DFT results

Compound	Symmetry	Theory	Result
Ba8Sr	Cmcm	r2SCAN	zz component of the Sr electric-field-gradient tensor in its principal axis system 2.10 ×10²¹ V/m²; EFG asymmetry parameter η at the Sr site 0.04; absolute value of eQV_zz/h at the strontium nucleus 15.5 MHz; highest ν_NQR(Sr) 2.58 MHz
TlSO2Br	Pmmn	r2SCAN+rVV10	zz component of the Br electric-field-gradient tensor in its principal axis system 9.68 ×10²¹ V/m²; EFG asymmetry parameter η at the Br site 0.48; absolute value of eQV_zz/h at the bromine nucleus 72.3 MHz; highest ν_NQR(Br) 37.5 MHz; zz component of the O electric-field-gradient tensor in its principal axis system -9.57 ×10²¹ V/m²; EFG asymmetry parameter η at the O site 0.44
La8CoRuRh2	P2/m	r2SCAN	zz component of the Co electric-field-gradient tensor in its principal axis system 2.34 ×10²¹ V/m²; EFG asymmetry parameter η at the Co site 0.75; absolute value of eQV_zz/h at the cobalt nucleus 23.8 MHz; highest ν_NQR(Co) 4.79 MHz; zz component of the Ru electric-field-gradient tensor in its principal axis system 4.03 ×10²¹ V/m²; EFG asymmetry parameter η at the Ru site 0.32
MgCoGe	P4/nmm	r2SCAN	zz component of the Mg electric-field-gradient tensor in its principal axis system -1.01 ×10²¹ V/m²; EFG asymmetry parameter η at the Mg site 0.00; absolute value of eQV_zz/h at the magnesium nucleus 4.85 MHz; highest ν_NQR(Mg) 1.46 MHz; zz component of the Co electric-field-gradient tensor in its principal axis system -2.32 ×10²¹ V/m²; EFG asymmetry parameter η at the Co site 0.00
ThOBr	R-3m	r2SCAN+rVV10	zz component of the Th electric-field-gradient tensor in its principal axis system 18.5 ×10²¹ V/m²; EFG asymmetry parameter η at the Th site 0.00; absolute value of eQV_zz/h at the thorium nucleus 1392 MHz; highest ν_NQR(Th) 417 MHz; zz component of the O electric-field-gradient tensor in its principal axis system 0.87 ×10²¹ V/m²; EFG asymmetry parameter η at the O site 0.00
C14H23NOSi	P-1	r2SCAN+rVV10	zz component of the N electric-field-gradient tensor in its principal axis system -8.35 ×10²¹ V/m²; EFG asymmetry parameter η at the N site 0.07; absolute value of eQV_zz/h at the nitrogen nucleus 4.13 MHz; highest ν_NQR(N) 3.17 MHz; zz component of the Si electric-field-gradient tensor in its principal axis system 5.41 ×10²¹ V/m²; EFG asymmetry parameter η at the Si site 0.09
Cs2U3O8(TeO3)2	P-1	r2SCAN	zz component of the Cs electric-field-gradient tensor in its principal axis system 4.14 ×10²¹ V/m²; EFG asymmetry parameter η at the Cs site 0.99; absolute value of eQV_zz/h at the cesium nucleus 0.344 MHz; highest ν_NQR(Cs) 0.066 MHz; zz component of the Te electric-field-gradient tensor in its principal axis system -48.9 ×10²¹ V/m²; EFG asymmetry parameter η at the Te site 0.22
LiBa2AlSi2	Ibam	r2SCAN	zz component of the Si electric-field-gradient tensor in its principal axis system -1.44 ×10²¹ V/m²; EFG asymmetry parameter η at the Si site 0.65